formula  space group  case  method  result
Sr2CaO3  P-3m1  (10-11) surface, ending in half a plane of Ca over O, from the bulk band edges  r2SCAN  surface ionization energy 3.5 eV
Cu2MnGeTe4  I-42m  -  r2SCAN+rVV10  quadrupole coupling size (Mn) 10.6 MHz; highest NQR line (Mn) 3.17 MHz; field gradient Vzz (Ge) 0.147 ×10²¹ V/m²; field gradient's asymmetry (Ge) 0.70; quadrupole coupling size (Ge) 0.697 MHz; highest NQR line (Ge) 0.111 MHz
Ag4Co  Ibam  -  r2SCAN  formation energy 0.3 eV/atom
Ti₁₀B₅CSi₄  Pm, monoclinic  uniaxial strain ∥ [100]: +1%  PET-MAD-S 1.6 (machine-learned potential)  volume 13 Å³/atom